Calculated properties

DFT (r2SCAN) predicts that triclinic La₂Ru₂In₃ (space group P1̄) has a σ_abs/V for a small spherical nanoparticle in water at λ = 400–700 nm of 13 μm²/μm³ and a σ_abs/V for a small spherical nanoparticle in water at λ = 700–1350 nm of 4.3 μm²/μm³.
DFT (r2SCAN) predicts that Y3SnN (space group Pm-3m) has a σ_abs/V for a small spherical nanoparticle in water at λ = 400–700 nm of 16 μm²/μm³ and a σ_abs/V for a small spherical nanoparticle in water at λ = 700–1350 nm of 7.1 μm²/μm³.
DFT (r2SCAN) predicts that Ca5InAl5 (space group P-6m2) has a σ_abs/V for a small spherical nanoparticle in water at λ = 400–700 nm of 19 μm²/μm³ and a σ_abs/V for a small spherical nanoparticle in water at λ = 700–1350 nm of 5.9 μm²/μm³.
DFT (r2SCAN) predicts that tetragonal Ag₂Au₄Sb (space group I4/mmm) has a σ_abs/V for a small spherical nanoparticle in water at λ = 400–700 nm of 18 μm²/μm³ and a σ_abs/V for a small spherical nanoparticle in water at λ = 700–1350 nm of 3.4 μm²/μm³.
DFT (r2SCAN) gives hexagonal DyCuSn (space group P6₃/mmc) a σ_abs/V for a small spherical nanoparticle in water at λ = 400–700 nm of 20 μm²/μm³ and a σ_abs/V for a small spherical nanoparticle in water at λ = 700–1350 nm of 4.6 μm²/μm³.
DFT (r2SCAN) gives orthorhombic Nd₂Co₂Al (space group Immm) a σ_abs/V for a small spherical nanoparticle in water at λ = 400–700 nm of 16 μm²/μm³ and a σ_abs/V for a small spherical nanoparticle in water at λ = 700–1350 nm of 4.6 μm²/μm³.
DFT (r2SCAN) predicts that rhombohedral Cr₂IrC (space group R3m) has a σ_abs/V for a small spherical nanoparticle in water at λ = 400–700 nm of 8.6 μm²/μm³ and a σ_abs/V for a small spherical nanoparticle in water at λ = 700–1350 nm of 3.0 μm²/μm³.
DFT (r2SCAN) predicts that tetragonal HfIr₂Au (space group P4/mmm) has a σ_abs/V for a small spherical nanoparticle in water at λ = 400–700 nm of 7.3 μm²/μm³ and a σ_abs/V for a small spherical nanoparticle in water at λ = 700–1350 nm of 4.3 μm²/μm³.
DFT (r2SCAN) predicts that Pd4SnSb3 (space group Imm2) has a σ_abs/V for a small spherical nanoparticle in water at λ = 400–700 nm of 22 μm²/μm³ and a σ_abs/V for a small spherical nanoparticle in water at λ = 700–1350 nm of 4.2 μm²/μm³.
DFT (r2SCAN) predicts that orthorhombic Y₆AuZn₂ (space group Immm) has a σ_abs/V for a small spherical nanoparticle in water at λ = 400–700 nm of 26 μm²/μm³ and a σ_abs/V for a small spherical nanoparticle in water at λ = 700–1350 nm of 5.2 μm²/μm³.
DFT (r2SCAN) predicts that tetragonal ZrTiAu₂Ge₄ (space group P4mm) has a σ_abs/V for a small spherical nanoparticle in water at λ = 400–700 nm of 12 μm²/μm³ and a σ_abs/V for a small spherical nanoparticle in water at λ = 700–1350 nm of 3.6 μm²/μm³.
DFT (r2SCAN) gives CaIr2GaP (space group P4/nmm) a σ_abs/V for a small spherical nanoparticle in water at λ = 400–700 nm of 17 μm²/μm³ and a σ_abs/V for a small spherical nanoparticle in water at λ = 700–1350 nm of 6.2 μm²/μm³.